DFT results

With r2SCAN+D3(BJ), we obtain for LuScH2Br4 [P-6m2] (1 + 1 superlattice) a formation energy per atom of -1.74 eV/atom.
Calculations on CdTeS3 [P2_1/c] with r²SCAN yield a formation energy per atom of -0.26 eV/atom.
Calculations on Sc2SnP [Cmcm] (on the lattice of Sc2GaP) with HISS yield a calculated energy gap of 0.00 eV.
Calculations on Hf6CoGa2 [P-62m] with r²SCAN yield an electric field gradient Vzz at Co of 10.0 ×10²¹ V/m², an EFG asymmetry parameter η at the Co site of 0.00, a modulus of the cobalt nuclear quadrupole coupling e²Qq/h of 102 MHz, a highest NQR transition frequency for Co of 21.9 MHz, an electric field gradient Vzz at Ga of 9.44 ×10²¹ V/m² and an EFG asymmetry parameter η at the Ga site of 0.00.
With r2SCAN with HSE06's shift, we obtain for amorphous Ge37Si31Te32 (remark: a learned potential made the glass; this method failed a lab check: Tauc gap, between like materials) a calculated Tauc gap of 0.491 eV.
Calculations on a (0001) slab of FeNiP [P-62m] (Fe3P-terminated, with Ni3P2 beneath) with r²SCAN yield an electron work function of 4.35 eV.
Calculations on mobile holes (h⁺) in MgZrPt2Sb2 [I-42d] with HSE06 + SOC yield a largest ratio of power factor to scattering time at 300 K with a thermopower of at least 100 μV/K in magnitude of 2.7 ×10¹⁰ W/(m K² s) and a largest ratio of power factor to scattering time at 600 K with a thermopower of at least 100 μV/K in magnitude of 14 ×10¹⁰ W/(m K² s).
Calculations on Ge24Se56.2Te19.8 glass with r2SCAN+D3 (remark: a learned potential made the glass) yield a formation energy of -0.111 eV/atom.
With r²SCAN, we obtain for MgPdGa5 [P4/mmm] a plasma frequency of 6.90 eV, a vF,rms of 10.3 ×10⁵ m/s, a resistivity–mean free path product (ρλ) of 11.1 ×10⁻¹⁶ Ω m², a minimum plasma frequency of 6.89 eV, a ħω_p (max) of 6.90 eV and a ρ × λ (best axis) of 10.8 ×10⁻¹⁶ Ω m².
Calculations on SrAuO2 [C2/m] (-1% uniaxial strain along [010]) with HSE06 yield a longest Sr bond length in the first coordination shell of 2.590 Å and an average transverse strain of 0.229 %.
With r²SCAN, we obtain for CrV3Se6 [P-1] (at 600 K) a phonon frequency below which 50% of the heat is carried for a grain size of 100 nm of 52 cm^-1 and a phonon frequency below which 90% of the heat is carried for a grain size of 100 nm of 147 cm^-1.
With PBEsol, we obtain for MgSc2Au4In [R-3m] (remark: without LO-TO splitting) a highest phonon wavenumber at q = 0 (without LO–TO splitting) of 263 cm^-1.
With r2SCAN with HSE06 band edges, we obtain for a substitutional F impurity at the O site (F_O) in potassium disilicate (K2Si2O5) [Cc] (site 4a at 0.4 0.08 0.22, in the growth that favours it most) a charge-state +1 formation energy (EF at the VB maximum) of -3.17 eV and a charge-state -1 formation energy (EF at the VB maximum) of 6.52 eV.
With r²SCAN, we obtain for MgCr4Se8 [F-43m] (at 300 K) a frequency at which the normalised accumulated lattice thermal conductivity reaches 50% of 32 cm^-1 and a frequency at which the normalised accumulated lattice thermal conductivity reaches 90% of 84 cm^-1.
With LDA, we obtain for Cd4SSeTe2 [R-3m] (at 1.5 GPa) a density of states N(E) averaged over approximately EF ± 0.2 eV of 0.281 states/eV per atom.
With r2SCAN + SOC, we obtain for mobile holes (h⁺) in CaSbAsO6 [P-31c] (remark: The holes are so heavy that they may hop rather than move in bands, which the calculation assumes) a thermopower S with 1e+18 carriers/cm³ at 600 K of 856 uV/K, a thermopower S with 1e+19 carriers/cm³ at 600 K of 658 uV/K, a thermopower S with 1e+20 carriers/cm³ at 600 K of 460 uV/K and a thermopower S with 1e+21 carriers/cm³ at 600 K of 265 uV/K.
Calculations on K2CaI4 [Pbam] with r2SCAN+rVV10 yield an average volume per atom of 41.9 Å3/atom.
With r²SCAN, we obtain for DyRuGa3 [Pm-3m] a modulus of elasticity in shear of 66.4 GPa, an E of 169 GPa, a Poisson's ratio of 0.27, a volumetric mass density of 9.09 g cm⁻³, a bulk modulus of 123 GPa and an AU of 0.45.
With PBEsol+DMFT at 600 K with a fixed double counting, paramagnetic, we obtain for Nb10C7 [C2/m] a calculated paramagnetic-phase band gap from dynamical mean-field theory of 0.0 eV, an effective mass enhancement from dynamical mean-field theory of 1.09, a γ_DMFT per f.u. of 15.6 mJ/(mol K²), an equal-time local moment from DMFT of 1.693 Bohr magnetons and a long-time local moment from DMFT of 0.08 Bohr magnetons.
Calculations on Rb3K2AuSb2 [R-3m] with r2SCAN+rVV10 yield a modulus of the antimony nuclear quadrupole coupling e²Qq/h of 171 MHz and a highest NQR transition frequency for Sb of 51.2 MHz.
With r2SCAN+rVV10, we obtain for Ca2BN [C2/m] a number of electrons per f.u. not assigned to any atom of 0.33.
Calculations on Sc3IrO7 [C222_1] with r²SCAN yield an energy offset ΔE to the next same-spin valence band of 0.00 eV.
With Boltzmann equation in r2SCAN+rVV10, we obtain for NiAs-type magnesium telluride [P6_3/mmc] a relative coherence contribution to the lattice thermal conductivity at 300 K (dispersion-corrected r2SCAN) of 5.00 %, a ratio of largest to smallest principal lattice thermal conductivity at 300 K from the phonon Boltzmann equation at the r²SCAN level of 1.49, a κ_lat along the lowest-conductivity axis (T = 300 K, BTE, r²SCAN) of 2.52 W m⁻¹ K⁻¹, a mean fractional phonon linewidth ⟨Γ/ω⟩ at T = 300 K from vdW-corrected r²SCAN of 4.6 % and an average lattice thermal conductivity at 300 K from the Boltzmann transport equation with r2SCAN of 2.93 W m⁻¹ K⁻¹.
With r²SCAN, we obtain for the neutral Co vacancy (V_Co) in Mn4Co3 [R-3] a vacancy-induced Δμ_tot of -1.74 Bohr magnetons.